| Crystal | Symmetry | Case | Functional | Remark | Result |
|---|---|---|---|---|---|
| K2MnF6 | P63mc | - | HSE06 | - | volume 15.1 Å³ per atom |
| ZnBeTe2 | No. 31 | (100) surface, outermost layer ZnBeTe2, subsurface ZnBeTe2, from the bulk band edges | HSE06 | - | surface electron affinity 2.80 eV |
| Ca2ScGaTe5 | No. 36 | - | r2SCAN+rVV10 | - | mean Bader basin volume (Ca) 15.4 Å³; mean Bader basin volume (Sc) 11.9 Å³; mean Bader basin volume (Ga) 16.7 Å³; mean Bader basin volume (Te) 41.8 Å³ |
| PtAu2F8 | P-1 | - | r2SCAN+rVV10 | - | rms displacement at 298 K (F, a) 0.128 Å; rms displacement at 298 K (F, b) 0.138 Å; rms displacement at 298 K (F, c) 0.137 Å |
| Ba3Fe2O6 | No. 139 | (103) surface, outermost layer Ba, subsurface O | r2SCAN+U | - | surface energy 0.95 J/m² |
| LaY2Ga | No. 123 | - | r2SCAN | - | log moment slope with log volume 0.91; hydrostatic bulk modulus 44.1 GPa |
| MnB2S4O16 | P21/c | - | r2SCAN+U and HSE06 | - | electronic permittivity 2.40; ionic permittivity 2.76; refractive index 1.55; birefringence 0.024; reflectance below the gap 0.046; electronic polarisability 21.4 Å³ per formula unit |
| K3GaH6 | Cmc21 | - | r2SCAN | - | formation energy -0.24 eV per atom |
| MnP4O11 | No. 2 | - | r2SCAN+U | - | density 2.82 g/cm³; energy above competing phases 5 meV/atom |
| melt-quenched amorphous lanthanum aluminum oxide (Al/(La+Al) = 0.1) | - | - | r2SCAN+rVV10 | a learned potential made the glass | harmonic heat capacity (100 K) 0.179 J/(g K); harmonic heat capacity (150 K) 0.249 J/(g K); harmonic heat capacity (200 K) 0.296 J/(g K); harmonic heat capacity (250 K) 0.326 J/(g K); harmonic heat capacity (300 K) 0.347 J/(g K); harmonic heat capacity (400 K) 0.371 J/(g K) |
| trigonal Ho2O2Se(01-11)/cubic AgBr(111) interface | - | - | r2SCAN+rVV10 | - | work of separation 0.68 J/m²; shortest distance across 2.25 Å; interface dipole -0.08 eV |
| Sc4AuAlC2 | No. 187 | - | r2SCAN | - | plasma frequency 3.24 eV; rms Fermi velocity 3.87 ×10⁵ m/s; resistivity times mean free path 22.0 ×10⁻¹⁶ Ω m²; lowest plasma frequency 1.03 eV; highest plasma frequency 3.90 eV; resistivity times mean free path along best axis 15.7 ×10⁻¹⁶ Ω m² |
| SrCaZnAs2 | No. 36 | electrons as charge carriers | HSE06+SOC | - | highest power factor over relaxation time (300 K) 4.1 ×10¹⁰ W/(m K² s); highest power factor over relaxation time (600 K) 12 ×10¹⁰ W/(m K² s); highest power factor over relaxation time (900 K) 22 ×10¹⁰ W/(m K² s) |
| C2H4LiO5P | No. 14 | (021) surface, outermost layer H, subsurface a half-occupied layer of H, LiO and 2 O | r2SCAN+rVV10 | - | outer atoms move out from slab middle (H) -0.17 Å |
| Co2FeZn | No. 123 | - | PBEsol | without LO-TO splitting | highest zone-center phonon frequency 306 cm⁻¹ |
| VW4Si3 | I4/mcm | - | r2SCAN | - | calculated band gap 0.00 eV |
| K2LiAlP2 | No. 72 | aluminum vacancy | HSE06 | further charges may be stable | transition level above valence band (+3/+2) 0.40 eV; transition level below conduction band (+3/+2) 2.25 eV; transition level above valence band (+2/+1) 0.88 eV; transition level below conduction band (+2/+1) 1.77 eV; transition level above valence band (+1/-1) 0.95 eV; transition level below conduction band (+1/-1) 1.69 eV |
| Mn5Fe2Pd7 | No. 123 | - | HSE06 | not the ground state; doubtful: the cell isn't fully relaxed | volume 15.3 Å³ per atom |
| MnF5 | No. 62 | - | r2SCAN+U+rVV10 | - | other spins edge below the valence band top 0.42 eV; other spins edge above the conduction band bottom 2.14 eV |
| Ta2NbWS8 | No. 44 | - | r2SCAN | - | contrast of the reflectance between polarisations at 633 nm 8 points |
| Ti2Pt3Cu2 | No. 12 | - | r2SCAN | - | colour CIELAB (L*) 77; colour CIELAB (a*) 0.00; colour CIELAB (b*) -1; colour CIELAB (C*) 1 |
| MnAl | No. 221 | (110) in-plane biaxial strain of +0.8% | HSE06 | - | volume 15.1 Å³ per atom |
| Ca4SiP4 | No. 137 | - | r2SCAN | - | field gradient Vzz (Ca) 1.18 ×10²¹ V/m²; field gradient's asymmetry (Ca) 0.92; quadrupole coupling size (Ca) 1.17 MHz; highest NQR line (Ca) 0.227 MHz; field gradient Vzz (Si) 0.21 ×10²¹ V/m²; field gradient's asymmetry (Si) 0.00 |
| Cs2GeCl5Br | I4mm | +1.5% uniaxial strain along [001] | HSE06 | - | mean electron effective mass 0.66 electron masses |
| CoPaUS4 | No. 2 | - | r2SCAN | - | electron density of states mass 7.7 m_e; effective density of conduction states at 300 K 5.4e+20 per cm³; distance to the next conduction band of its spin 0.00 eV; hole mass 2.8 m_e; hole density of states mass 2.3 m_e; effective density of valence states at 300 K 8.7e+19 per cm³ |
| CsKSnBi | No. 57 | (230) surface | r2SCAN+rVV10 | - | surface energy 0.35 J/m² |
| Cu2CdGeTe3S | Cm | F on S's site, in the growth that favours it most | r2SCAN+rVV10 with HSE06 band edges | - | formation energy with Fermi level in mid gap 1.62 eV |
| Sr2SBr2 | No. 166 | - | vdW-DF-cx | - | mean electron effective mass 0.73 electron masses |
| VNb2Mn3 | No. 123 | same cell size and shape as TaNb2Mn3 | PBEsol | - | lowest optical phonon at the zone centre (negative if imaginary) 92.76 cm⁻¹ |
| Ni8GaSi2 | No. 12 | - | r2SCAN | - | absorption of a small sphere in water (400 to 700 nm) 23 μm²/μm³; absorption of a small sphere in water (700 to 1350 nm) 5.1 μm²/μm³ |
| HfSe2 | No. 164 | temperature: 300 | HSE06+D3 | - | lattice thermal conductivity along c at 300 K by the Boltzmann equation in HSE06 3.21 W/(m K) |
| CsSr(CO3)2 | No. 15 | - | r2SCAN | - | electrons per atom (filled shells, Cs 5p) 6.0; band centre from the Fermi level (filled shells, Cs 5p) -6.29 eV; electrons per atom (filled shells, C 2p) 1.3; band centre from the Fermi level (filled shells, C 2p) -5.92 eV; electrons per atom (filled shells, O 2p) 4.7; band centre from the Fermi level (filled shells, O 2p) -3.15 eV |